Within r2SCAN, HgCu2SiSe2S2 [C2] is found to have a F_vib(50 K) of 34 meV/atom, a F_vib(100 K) of 29 meV/atom, a F_vib(200 K) of 7 meV/atom, a F_vib(298 K) of -24 meV/atom, a F_vib(600 K) of -163 meV/atom and a F_vib(1000 K) of -406 meV/atom.